Computed values

MgPb₃Sn₂Te₆ (C2/m, no. 12) by DFT (LDA) => m_h* (harmonic average over directions) 0.111 m0
Cs₃MgZn₂F₉ (P3̄m1, no. 164) by DFT-r2SCAN => heat of formation -2.98 eV atom⁻¹
W₂MoS₆ (P6̄m2, no. 187) by r2SCAN+rVV10 shifted to the HSE06 gap => n_⊥c (λ = 589 nm) 4.40, index of refraction along c at a wavelength of 589 nm 2.96
Fe2ScTiO6 (R3) by r2SCAN+U => valence-band effective DOS at 300 K 2.1e+21 cm⁻³, separation of the two highest valence bands in the VBM spin channel 1.77 eV, E_VBM − E_VBM(opposite spin) 1.23 eV
La3Nb2P2N4 (I4/mmm) by DFT-r2SCAN => heat of formation -1.49 eV atom⁻¹
ZnAl₂SnO₆ (R3, no. 146), R3 ordered phase, 46% dissimilar pairs by DFT-HSE06 => E − E(R3 order, 100% unlike pairs) -24.48 meV per atom
CdI2-type zirconium diselenide, F-on-Se substitution, at the defect's most favorable μ limit by r2SCAN+rVV10 with HSE06 band edges (remark: further charges may be stable) => formation energy in the +1 charge state with the Fermi level at the valence band maximum 0.10 eV, formation energy in the 0 charge state with the Fermi level at the valence band maximum 1.05 eV
TaAgZn₂ (P4/mmm, no. 123) by DFT-r2SCAN => absorptive part of the interband relative permittivity at 3 eV 12, absorptive part of the interband relative permittivity at 5 eV 8.7
HgSe₂S₄ (C2, no. 5) by DFT-r2SCAN => heat of formation -0.02 eV atom⁻¹
NaHgPS₄ (I4̄, no. 82) by DFT-PBEsol => conduction-band effective mass 0.43 m0
MgNbIrCu (F4̄3m, no. 216) by DFT-r2SCAN => heat of formation -0.28 eV atom⁻¹
Cd7ZnTe8 (F-43m), interstitial Cd, in the growth that favours it most by r2SCAN+rVV10 with HSE06 band edges (remark: further charges may be stable) => formation energy in the +2 charge state with the Fermi level at the valence band maximum -0.54 eV, formation energy in the +1 charge state with the Fermi level at the valence band maximum 0.67 eV, formation energy in the 0 charge state with the Fermi level at the valence band maximum 1.81 eV
ZnBeSe₂ (Cm, no. 8) by DFT-r2SCAN => first-neighbor distance r(Be–Se) 2.23 angstrom, first-neighbor distance r(Zn–Se) 2.42 angstrom
Sn2Si2O7 (P-1) by DFT-r2SCAN => elastic stiffness constant C24 -6.8 GPa, elastic stiffness constant C25 -0.9 GPa, elastic stiffness constant C26 2.7 GPa, elastic stiffness constant C34 -12.2 GPa, elastic stiffness constant C35 5.6 GPa, elastic stiffness constant C36 -11.4 GPa
Sc5GeS4 (I4/m), S migration by the interstitial mechanism, path: the easiest by r2SCAN on a learned potential's paths => migration energy ΔE_m 0.50 eV
Cs₂Li₄SbAs (Pmm2, no. 25) by DFT-HSE06 => computed minimum direct band gap 1.31 eV, computed SOC-corrected band gap 1.27 eV, computed direct gap E_g,dir with spin-orbit coupling included 1.27 eV